Computed values

Compound & Space group & System & Method & Result \\
\hline
ZnBe2Te3 & Cc & - & r2SCAN shifted to the HSE06 gap+SOC & calculated absorption onset relative to the band gap 0.88 eV; energy at which direct absorption first reaches 10 per micrometre 3.68 eV; direct absorption coefficient at 589 nm 0.00 per μm; theoretical maximum power conversion efficiency of a 0.5 μm thick solar cell from direct absorption 2.1 % \\
Y$_3$FeAl$_3$Ge$_2$ & No. 189 & - & r2SCAN meta-GGA & V$_{zz}$ at the Y nucleus -1.50 ×10²¹ V/m²; η$_Q$(Y) 0.91; V$_{zz}$ at the Fe nucleus -2.46 ×10²¹ V/m²; η$_Q$(Fe) 0.00; V$_{zz}$ at the Al nucleus -2.66 ×10²¹ V/m²; η$_Q$(Al) 0.15 \\
Ca$_3$Mg$_2$Ni$_{13}$ & No. 166 & - & r2SCAN meta-GGA & bulk modulus B$_0$ 121 GPa \\
Hg$_3$TeS$_2$F$_6$ & No. 164 & - & r2SCAN+rVV10 shifted to the HSE06 gap & calculated absorption onset relative to the band gap 0.21 eV; energy at which direct absorption first reaches 10 per micrometre 2.70 eV; direct absorption coefficient at 589 nm 0.00 per μm; theoretical maximum power conversion efficiency of a 0.5 μm thick solar cell from direct absorption 8.2 % \\
HfTi$_2$Ru & No. 123 & - & r2SCAN meta-GGA & enthalpy of formation -0.37 eV atom⁻¹ \\
Al5As2Sb3 & I-4m2 & -1% biaxial strain in the (001) plane & HSE06 hybrid DFT & calculated band gap E$_g$ 1.42 eV \\
Zr$_6$CoPd & No. 139 & - & r2SCAN meta-GGA & mean Bader basin volume V$_{Bader}$ of Zr 19.8 Å3; mean Bader basin volume V$_{Bader}$ of Co 19.8 Å3; mean Bader basin volume V$_{Bader}$ of Pd 23.3 Å3 \\
Mg3ZnTe4 & P-43m & - & r2SCAN0, of the electrons alone, at long wavelengths & birefringence 0.000; refractive index 2.272 \\
NbFeGe & No. 62 & - & r2SCAN meta-GGA & max. atomic moment 2.62 μB; saturation magnetisation μ_0M_s 0.00 T; absolute value of the spin polarization at E$_F$ 0.00 %; energetic preference for ferromagnetism over the lowest-lying alternative ordering -37 meV per magnetic atom \\
Au$_3$Ag$_4$ & No. 71 & ε_[100] = +1.5%, uniaxial & r2SCAN meta-GGA & first-shell Ag bond distance (max.) 2.947 Å; mean strain normal to the load axis -0.571 % \\
Cd$_4$SeS$_3$ & No. 31 & holes in the valence band & HSE06+SOC & Seebeck coefficient at 900 K and a carrier concentration of 1e+18 cm⁻³ 710 μV K⁻¹; Seebeck coefficient at 900 K and a carrier concentration of 1e+19 cm⁻³ 512 μV K⁻¹; Seebeck coefficient at 900 K and a carrier concentration of 1e+20 cm⁻³ 317 μV K⁻¹; Seebeck coefficient at 900 K and a carrier concentration of 1e+21 cm⁻³ 143 μV K⁻¹ \\
Si2SeO3 & C2 & - & HSE06 hybrid DFT & calculated band gap E$_g$ 5.16 eV \\
Ti$_2$VO$_6$ & No. 58 & - & r2SCAN+U & cell volume per atom 10.8 Å^3/atom \\
hexagonal Ti$_5$Si$_3$(10$\bar{1}$0) on hexagonal WC(11$\bar{2}$0), fit 3 & - & - & r2SCAN+rVV10 & work of separation (WoS) 4.68 J/m²; minimum distance across the interface d$_{min}$ 2.06 Å; ΔΦ (film relative to the substrate) -0.768 eV \\
Sc$_4$Pd$_3$Sn & No. 166 & - & r2SCAN meta-GGA & number of electrons in occupied 5p states per Sn atom 3.3; band center ε_5p − E$_F$ of occupied Sn states -3.01 eV \\
LiCrGe$_2$O$_6$ & No. 14 & - & r2SCAN meta-GGA & cohesive energy 5.04 eV atom⁻¹ \\